Simulation summary

r2SCAN+rVV10 run on monoclinic thallium chromium neptunium sulfide Tl₂CrNp₂S₆ in C2/m, #12 finished: energy of cohesion = 4.63 eV/atom, calculated density = 6.49 g/cm3
r2SCAN+rVV10 run on triclinic C₅H₁₀Cl₂CuN₄ in P1̄, #2 finished: C24 = 2.0 GPa, C25 = -0.2 GPa, C26 = -1.0 GPa, C34 = 7.0 GPa, C35 = 2.2 GPa, C36 = 0.7 GPa
PET-MAD-S 1.6 (machine-learned potential) run on delta-TiH2 in Fm-3m, +2% uniaxial strain along [110] (remark: doubtful: the cells may differ in a second way, such as a distortion that only some of them made, so their differences needn't come from the stated change; without LO-TO splitting) finished: highest-frequency Γ mode without LO–TO splitting = 1337 cm-1
r2SCAN meta-GGA run on hexagonal Ba-Ag-Sn compound BaAgSn in P6₃/mmc, #194 finished: magnetization M = 0.1 μ_B/atom